Simulation summary

## InAlAsP (Pmm2)
LDA results
conventional cell volume: 93.96 Å³
number of atoms in the cell: 4

## SrHg(SeO3)2 (R-3)
r²SCAN results
conventional cell volume (hexagonal axes, 30 atoms): 475.2 Å³
volume per atom: 15.84 Å³

## PtCu3 (Pm-3m)
optB88-vdW results
conventional cell volume (Z = 1): 51.84 Å³

## K3NaP2O6F2 (P-3m1)
r²SCAN results
conventional cell volume: 209.0 Å³
number of formula units Z: 1

## Sr4TeSe3 (R-3m)
PET-OMat-S+D3(BJ) (machine-learned potential) results
conventional cell volume (hexagonal axes, 24 atoms): 757.4 Å³

## KAsF6 (R-3)
PET-OMat-S (machine-learned potential) results
conventional cell volume (hexagonal axes): 367.6 Å³
number of atoms in the cell: 24

## SiGe (Cm)
CHGNet 0.3.0 (machine-learned potential) results
conventional cell volume: 529.5 Å³
number of formula units Z: 12

## Mg3Al (P63/mmc)
r²SCAN results
conventional cell volume: 163.6 Å³
number of formula units Z: 2

## Hg2In (I4/mmm)
GGA-PBEsol results
conventional cell volume: 145.4 Å³
number of atoms in the cell: 6

## LiSrLa3ZnSb2O12 (R3)
r²SCAN results
conventional cell volume (hexagonal axes, 60 atoms): 763.2 Å³

## Mo3Ru (P4/mmm)
HSE06 results
conventional cell volume: 59.83 Å³
number of atoms in the cell: 4
volume per atom: 14.96 Å³

## AlBNP (P-6m2)
rev-vdW-DF2 results
conventional cell volume: 52.11 Å³
number of formula units Z: 1